Simulation summary

Within r2SCAN+rVV10, C₁₉H₁₅NO₂ [P-1, #2] is found to have a hole mass 18° off the c-axis of 6.1 m_e, a hole effective mass along a direction 7° from [1−10] of 9.1 m_e and a hole effective mass along a direction 8° from [11−1] of 29 m_e.

Within r2SCAN+rVV10, RbSO₂Br [Pmmn, #59] is found to have a hole effective mass along a of 0.24 m_e, a b-axis hole mass m_h,b of 26 m_e and a hole eff. mass (c direction) of 29 m_e.

Within r2SCAN+rVV10, (C6H8N2)(C6I2F4) [P-1] is found to have a hole effective mass along a direction 13° from [11−1] of 4.6 m_e, a hole effective mass along a direction 13° from [011] of 10 m_e and a hole effective mass along a direction 24° from [1−10] of 13 m_e.

CuPCl [R-3m, #166] was studied in r2SCAN+rVV10, where its hole effective mass in the ab plane equals 3.7 m_e and its hole eff. mass (c direction) equals 0.61 m_e.

Li₂PuSe₃ [C2/m, #12] was studied in r²SCAN, where its b-axis hole mass m_h,b equals 0.79 m_e, its hole effective mass along a equals 5.5 m_e and its effective mass of holes along c* equals 46 m_e.

C9H15N3O6S [P-1] was studied in r2SCAN+rVV10, where its hole eff. mass (c direction) equals 2.8 m_e.

Within r2SCAN+rVV10, K₄TlBr₅ [I4/m, #87] is found to have a hole effective mass in the ab plane of 22 m_e and a hole eff. mass (c direction) of 0.32 m_e.

Within r2SCAN+rVV10, PtCr2O8 [C2/m] is found to have a b-axis hole mass m_h,b of 0.98 m_e and an effective mass of holes along c* of 3.1 m_e.

Within r²SCAN, KGdP₂O₇·2H₂O [P2₁/c, #14] is found to have a hole eff. mass (c direction) of 20 m_e and a b-axis hole mass m_h,b of 28 m_e.

CoFe5(PO4)6 [R3] was studied in r2SCAN+U, where its hole effective mass in the ab plane equals 3.4 m_e and its hole eff. mass (c direction) equals 13 m_e.

AlTe [P-3m1, #164] was studied in r2SCAN+rVV10, where its hole effective mass in the ab plane equals 1.4 m_e and its hole eff. mass (c direction) equals 0.17 m_e.

Within r2SCAN+U, NiP₃O₉ [Pccn, #56] is found to have a hole effective mass along a of 1.8 m_e and a b-axis hole mass m_h,b of 2.5 m_e.

BiGaTe₃ [P2₁/m, #11] was studied in r2SCAN+rVV10, where its b-axis hole mass m_h,b equals 0.23 m_e, its m_h* (4° from a) equals 4.9 m_e and its m_h at 4° to the (001) plane normal equals 15 m_e.

C10H20Cl2N2O2Si2 [P21/c] was studied in r2SCAN+rVV10, where its m_h* (6° from a) equals 2.2 m_e, its m_h at 6° to the (001) plane normal equals 5.4 m_e and its b-axis hole mass m_h,b equals 8.5 m_e.

ordered SrZr₀.₂₅Ti₀.₇₅O₃ [Pmmm, #47] was studied in r²SCAN, where its hole effective mass along a equals 1.6 m_e, its b-axis hole mass m_h,b equals 2.6 m_e and its hole eff. mass (c direction) equals 3.4 m_e.

ordered Rb₁.₅Na₀.₅MgBr₄ [P-3m1, #164] was studied in r2SCAN+rVV10, where its hole effective mass in the ab plane equals 2.9 m_e and its hole eff. mass (c direction) equals 36 m_e.

C₁₆H₁₂Cl₂O₄ [P-1, #2] was studied in r2SCAN+rVV10, where its hole effective mass along a direction 18° from [1−10] equals 9.1 m_e, its hole effective mass along a direction 24° from [110] equals 12 m_e and its hole mass 13° off the c-axis equals 32 m_e.

Within r2SCAN+rVV10, ordered Cd₀.₈Zn₀.₂Se [R3m, #160] is found to have a hole effective mass in the ab plane of 0.62 m_e and a hole eff. mass (c direction) of 2.8 m_e.

Within r2SCAN+U+rVV10, Rb₂KWCl₈ [P-1, #2] is found to have a m*_h (∥ [1−1−1]) of 3.0 m_e, a m_h* (20° from a) of 12 m_e and a hole effective mass along a direction 15° from [01−1] of 38 m_e.

Within r2SCAN+rVV10, Na3Er2BiTe6 [C2/m] is found to have a m_h* (7° from a) of 0.87 m_e, a b-axis hole mass m_h,b of 1.1 m_e and a m_h at 7° to the (001) plane normal of 2.8 m_e.

Within r²SCAN, chalcopyrite BeSiN₂ is found to have a hole effective mass in the ab plane of 1.1 m_e and a hole eff. mass (c direction) of 1.1 m_e.

Within r2SCAN+rVV10, TlTaOCl₄ [C2, #5] is found to have a hole mass 4° off the c-axis of 0.37 m_e, a b-axis hole mass m_h,b of 1.5 m_e and a hole eff. mass (4° from bc-plane normal) of 2.3 m_e.

YZnInSe₃ [Cmcm, #63] was studied in r2SCAN+rVV10, where its hole eff. mass (c direction) equals 0.62 m_e, its hole effective mass along a equals 0.79 m_e and its b-axis hole mass m_h,b equals 1.2 m_e.

Within r²SCAN, Y₂Se₂S [Cmcm, #63] is found to have a hole eff. mass (c direction) of 0.32 m_e, a b-axis hole mass m_h,b of 1.1 m_e and a hole effective mass along a of 1.1 m_e.